Within r2SCAN meta-GGA, tetragonal Zr₂MnRh in P4/mmm is found to have a reflectance (450 nm) of 45 %, a reflectance (550 nm) of 54 %, a reflectance (633 nm) of 60 % and a reflectance (650 nm) of 60 %. monoclinic Ba₂CaNbS₆ in C2/m (at 2 GPa) was studied in r2SCAN meta-GGA, where its lattice constant a equals 12.27 Å, its lattice constant b equals 6.679 Å, its lattice constant c equals 7.478 Å, its density equals 3.993 g/cm³, its mean distance to the nearest neighbour equals 2.589 Å and its shortest distance from S to its first shell of neighbours equals 2.419 Å. Within r2SCAN meta-GGA, ZrVW in Imma is found to have a colour CIELAB (L*) of 83, a colour CIELAB (a*) of -2, a colour CIELAB (b*) of 2 and a colour CIELAB (C*) of 3. Within r2SCAN meta-GGA, cubic CaGa₃ in Pm3̄m is found to have a magnetic moment of 0.0 μB/atom. tetragonal Ti₄VSiSb₂ in I4/mcm was studied in r2SCAN meta-GGA, where its theoretical band gap equals 0.0 eV. La4O4Se3 in Amm2 (at 600 K) was studied in r2SCAN meta-GGA, where its median free path (heat carriers) equals 11 nm, its median speed (heat carriers) equals 2.3 km/s and its median lifetime (heat carriers) equals 5.0 ps. triclinic AsSe₄SF in P1 was studied in HSE06+D3(BJ), where its volume equals 24 Å³/atom. CaIrCu in Imma was studied in r2SCAN meta-GGA, where its formation energy equals -0.4 eV/atom. monoclinic C₁₂H₁₃IN₂O₄ in P2₁ was studied in HSE06 hybrid DFT, where its theoretical band gap equals 3.5 eV. Within HSE06 hybrid DFT, TbBiCl6 in Amm2 (remark: 4f levels left out) is found to have a theoretical least direct gap of 4.17 eV. orthorhombic AgGaS₂ in Pmn2₁ was studied in r2SCAN meta-GGA, where its distance to the next valence band equals 0.74 eV. Within r²SCAN+rVV10, L12 VRh₃(110)/cubic ZrO₂(110) (remark: this method failed a lab check: work of separation) is found to have a work of separation of 2.88 J/m².